triclinic dimagnesium diborate, interstitial magnesium by HSE (remark: further charges may be stable) => charge-state transition level (2+/0) referenced to the VBM 5.00 eV, charge-state transition level (2+/0) under the CBM 2.17 eV
polar orthorhombic hafnium dioxide (No. 29), oxygen vacancy defect, site 4a: 0.13 0.43 0.36 by DD-RSH-CAM => charge-state transition level (2+/+) referenced to the VBM 4.36 eV, charge-state transition level (2+/+) under the CBM 2.83 eV, charge-state transition level (+/0) referenced to the VBM 4.85 eV, charge-state transition level (+/0) under the CBM 2.33 eV
InAsS4 (I-4), interstitial As by HSE (remark: further charges may be stable) => charge-state transition level (0/-) referenced to the VBM 1.69 eV, charge-state transition level (0/-) under the CBM 1.24 eV
Zn2TeSe (No. 8), interstitial selenium by HSE => charge-state transition level (2+/0) referenced to the VBM 0.27 eV, charge-state transition level (2+/0) under the CBM 1.83 eV
YInO3 (P63cm), Mn on In's site by HSE (remark: further charges may be stable) => charge-state transition level (2+/+) referenced to the VBM 0.29 eV, charge-state transition level (2+/+) under the CBM 3.30 eV, charge-state transition level (+/0) referenced to the VBM 0.75 eV, charge-state transition level (+/0) under the CBM 2.84 eV, charge-state transition level (0/-) referenced to the VBM 3.00 eV, charge-state transition level (0/-) under the CBM 0.59 eV
Ga4TiO8 (No. 12), chlorine dopant on an oxygen site, atomic position 4i: 0.44, 0, 0.08 by HSE (remark: further charges may be stable) => charge-state transition level (+/0) referenced to the VBM 3.63 eV, charge-state transition level (+/0) under the CBM 0.64 eV
B1 magnesia, lithium dopant on a magnesium site by HSE => charge-state transition level (+/0) referenced to the VBM 0.03 eV, charge-state transition level (+/0) under the CBM 6.51 eV, charge-state transition level (0/-) referenced to the VBM 0.38 eV, charge-state transition level (0/-) under the CBM 6.16 eV [experiment: MgO (Fm-3m): defect level above the valence band 0.6 eV (for Li, acceptor on Mg site, hole release energy), defect level above the valence band 0.69 eV (single crystal, for Li, acceptor, Li on Mg site, [Li]0 to [Li]- + hole, thermal activation energy of relaxation, thermally stimulated depolarization)]
ZnSnAsP (I212121), Al on Sn's site by HSE => charge-state transition level (0/-) referenced to the VBM 0.02 eV, charge-state transition level (0/-) under the CBM 1.12 eV
Sr2ZnP2 (No. 36), strontium vacancy defect, site 4a: 0 0.03 0 by r2SCAN+rVV10 with HSE06 band edges => charge-state transition level (2+/2-) referenced to the VBM 0.25 eV, charge-state transition level (2+/2-) under the CBM 1.29 eV
Cd2(SO4)(OH)2 (No. 15), fluorine dopant on an oxygen site, frac. coords [0.18, 0.13, 0.8], Wyckoff symbol 8f by DD-RSH-CAM => charge-state transition level (+/-) referenced to the VBM 5.56 eV, charge-state transition level (+/-) under the CBM 1.36 eV
perovskite BaZrS3 (Pnma), Ba on Zr's site by r2SCAN+rVV10 with HSE06 band edges (remark: further charges may be stable) => charge-state transition level (0/2-) referenced to the VBM 1.35 eV, charge-state transition level (0/2-) under the CBM 0.46 eV
Zn2Sn2As3P (No. 5), phosphorus vacancy defect by DD-RSH-CAM => charge-state transition level (+/0) referenced to the VBM 0.39 eV, charge-state transition level (+/0) under the CBM 0.68 eV, charge-state transition level (0/-) referenced to the VBM 0.62 eV, charge-state transition level (0/-) under the CBM 0.44 eV
C16H16O5S (P-1), H vacancy, site 2i at 0.14 0.72 0.47 by HSE (remark: From another starting structure this defect rearranged the whole cell, so a lower form exists, its energies are upper limits, and its levels may be wrong) => charge-state transition level (+/0) referenced to the VBM 1.56 eV, charge-state transition level (+/0) under the CBM 2.25 eV, charge-state transition level (0/-) referenced to the VBM 2.71 eV, charge-state transition level (0/-) under the CBM 1.09 eV
chromatite (calcium chromate(VI)), hydrogen interstitial defect by HSE => charge-state transition level (+/0) referenced to the VBM 2.17 eV, charge-state transition level (+/0) under the CBM 1.52 eV
MgCN2 (R-3m), Zn on Mg's site by DD-RSH-CAM => charge-state transition level (0/2-) referenced to the VBM 5.88 eV, charge-state transition level (0/2-) under the CBM 0.85 eV
zinc-blende ZnS, sulfur vacancy defect complexed with a zinc vacancy defect by HSE (remark: the host may rearrange around v_S–v_Zn(+2)) => charge-state transition level (2+/0) referenced to the VBM 0.30 eV, charge-state transition level (2+/0) under the CBM 3.08 eV
In2Se2S (No. 12), sulfur-on-indium antisite defect, atomic position 4i: 0.12, 0, 0.44 by DD-RSH-CAM (remark: The perfect crystal gains by a distortion that a defect or a carrier set off in another calculation, so it is probably unstable at 0 K, and these numbers are for the undistorted form) => charge-state transition level (+/0) referenced to the VBM 1.22 eV, charge-state transition level (+/0) under the CBM 1.14 eV, charge-state transition level (0/-) referenced to the VBM 1.26 eV, charge-state transition level (0/-) under the CBM 1.10 eV
B2CS (No. 122), nitrogen dopant on a sulfur site by r2SCAN with HSE06 band edges => charge-state transition level (0/-) referenced to the VBM 0.07 eV, charge-state transition level (0/-) under the CBM 2.15 eV
CuScHfSe4 (No. 74), copper-on-scandium antisite defect by r2SCAN with HSE06 band edges (remark: further charges may be stable) => charge-state transition level (-/2-) referenced to the VBM 0.54 eV, charge-state transition level (-/2-) under the CBM 0.04 eV
lutetium orthotantalate (No. 88), fluorine dopant on an oxygen site by r2SCAN with HSE06 band edges => charge-state transition level (+/0) referenced to the VBM 4.84 eV, charge-state transition level (+/0) under the CBM 1.17 eV
hexagonal gallium(III) nitride, cadmium dopant on a gallium site complexed with a gallium vacancy defect by HSE (remark: Cd_Ga–v_Ga(+1) can rearrange into a lower defect; the host may rearrange around Cd_Ga–v_Ga(+1); Cd_Ga–v_Ga(0) can rearrange into a lower defect; the host may rearrange around Cd_Ga–v_Ga(0); Cd_Ga–v_Ga can rearrange into a lower defect) => charge-state transition level (+/0) referenced to the VBM 1.05 eV, charge-state transition level (+/0) under the CBM 2.15 eV
AgZn2AlSe4 (No. 121), aluminum vacancy defect by r2SCAN with HSE06 band edges (remark: further charges may be stable) => charge-state transition level (+/0) referenced to the VBM 0.55 eV, charge-state transition level (+/0) under the CBM 1.67 eV, charge-state transition level (0/-) referenced to the VBM 0.77 eV, charge-state transition level (0/-) under the CBM 1.44 eV, charge-state transition level (2-/3-) referenced to the VBM 1.84 eV, charge-state transition level (2-/3-) under the CBM 0.37 eV
Ag3InAl2Se6 (No. 82), selenium vacancy defect, on the 8g position, fractional coordinates 0.23, 0.26, 0.12 by DD-RSH-CAM => charge-state transition level (2+/0) referenced to the VBM 0.86 eV, charge-state transition level (2+/0) under the CBM 1.49 eV, charge-state transition level (0/-) referenced to the VBM 2.05 eV, charge-state transition level (0/-) under the CBM 0.29 eV
rutile (titania), scandium dopant on a titanium site by HSE => charge-state transition level (+/-) referenced to the VBM 0.31 eV, charge-state transition level (+/-) under the CBM 3.09 eV